{"compound": "BaCuErS₃", "space_group": "Cmcm, no. 63", "method": "r2SCAN", "average on-site harmonic force constant for barium [N/m]": 68, "average on-site harmonic force constant for erbium [N/m]": 138, "average on-site harmonic force constant for copper [N/m]": 62, "average on-site harmonic force constant for sulfur [N/m]": 111}